Cohesive energy: theory against experiment

rock-salt AgBr (Fm-3m): calculated: diffusion Monte Carlo on cohesion (with LDA's fixed nodes) 2.47 eV/atom; r²SCAN 2.56 eV/atom; AFQMC, on the r²SCAN structure 2.65 eV/atom | expt.: 118.7 kcal/mol, or 2.574 eV per atom (298 K); 496.8 kJ/mol, or 2.5745 eV per atom (298 K); 2.55 eV per atom
rock-salt ScAs (Fm-3m): calculated: GGA-PBE 4.93 eV/atom; r²SCAN 5.04 eV/atom; the RPA on formation and cohesion (on PBE's orbitals) 4.71 eV/atom | expt.: 945 kJ/mol, or 4.9 eV per atom (heats of formation); 227 kcal/mol, or 4.92 eV per atom (six-coordinate structure)
rutile SnO2: calculated: r²SCAN 4.85 eV/atom; AFQMC on cohesion (with the RPA's size correction) 4.89 eV/atom; GGA-PBE 4.75 eV/atom | expt.: 1381.1 kJ/mol, or 4.7714 eV per atom (atomisation enthalpy at 298 K); 4.7372 eV per atom (tetragonal, 0 K); 4.76 eV per atom (heats of formation); 1370 kJ/mol, or 4.733 eV per atom (tetragonal, atomization energy at 0 K)
AlB2-type UB2: calculated: r²SCAN+rVV10 6.8 eV/atom; r²SCAN 6.55 eV/atom; GGA-PBE 6.85 eV/atom | expt.: 430.3 kcal/mol, or 6.22 eV per atom (derived from the formation enthalpy)
stibnite Sb2S3 (Pnma): calculated: r²SCAN 3.08 eV/atom; the RPA on formation and cohesion (on r²SCAN's orbitals) 3.04 eV/atom; diffusion Monte Carlo, on the r²SCAN+rVV10 structure 3.04 eV/atom | expt.: 3.12 eV per atom (heats of formation)
rock-salt CdO: calculated: GGA-PBE 2.94 eV/atom; r²SCAN+rVV10 3.4 eV/atom; r²SCAN 3.21 eV/atom | expt.: 148 kcal/mol, or 3.21 eV per atom; 148 kcal/mol, or 3.209 eV per atom; 147.5 kcal/mol, or 3.198 eV per atom (rock salt); 3.2 eV per atom (rocksalt)
tetragonal YC2 (I4/mmm): calculated: r²SCAN 6.81 eV/atom; r²SCAN+rVV10 6.97 eV/atom; GGA-PBE 6.85 eV/atom | expt.: 6.81 eV per atom (tetragonal, atomization energy from thermochemical data at 298 K)
CrF2 (P21/c): calculated: r²SCAN+rVV10 4.55 eV/atom; RPA, on the r²SCAN+U structure 4.29 eV/atom; r²SCAN 4.45 eV/atom | expt.: 4.75 eV per atom (heats of formation)
CdI2-type FeBr2: calculated: r²SCAN+rVV10 3.33 eV/atom; GGA-PBE 2.99 eV/atom | expt.: 3.09 eV per atom (heats of formation)
stibnite-type Bi2S3: calculated: r²SCAN 3.11 eV/atom; GGA-PBE 3.21 eV/atom; the RPA on formation and cohesion (on r²SCAN's orbitals) 3.08 eV/atom | expt.: 1393.7 kJ/mol, or 2.8889 eV per atom (298 K, enthalpy of atomisation at 298.15 K); 2.89 eV per atom (heats of formation)
maximum microcline (KAlSi3O8): calculated: r²SCAN 6.21 eV/atom; diffusion Monte Carlo on cohesion (with LDA's fixed nodes) 6.29 eV/atom | expt.: 5.8108 eV per atom (microcline, atomization enthalpy at 298 K, thermochemical enthalpies)
rock-salt EuS (Fm-3m): calculated: r²SCAN 5.02 eV/atom; GGA-PBE 4.68 eV/atom; r²SCAN+rVV10 5.23 eV/atom | expt.: 204.8 kcal/mol, or 4.44 eV per atom (298 K)
CdCl2-type MgCl2: calculated: r²SCAN+rVV10 3.71 eV/atom; AFQMC on cohesion (with the RPA's size correction) 3.649 eV/atom; r²SCAN 3.6 eV/atom | expt.: 1032.4 kJ/mol, or 3.5666 eV per atom (298.15 K, atomisation enthalpy at 298 K); 247 kcal/mol, or 3.57 eV per atom; 246.88 kcal/mol, or 3.5686 eV per atom (single crystal, atomization enthalpy at 298.15 K); 3.54 eV per atom (heats of formation)
CaSO4 (Cmcm): calculated: GGA-PBE 5.07 eV/atom; r²SCAN 5.09 eV/atom | expt.: 2887.8 kJ/mol, or 4.9883 eV per atom (298 K, standard enthalpy of atomisation)
2H-WSe2 (P63/mmc): calculated: r²SCAN 4.95 eV/atom; r²SCAN+rVV10 5.21 eV/atom | expt.: 5.13 eV per atom (heats of formation)
Na2CO3 (C2/m): calculated: r²SCAN 4.92 eV/atom; GGA-PBE 4.96 eV/atom; r²SCAN+rVV10 5 eV/atom | expt.: 2809.5 kJ/mol, or 4.8531 eV per atom (298 K)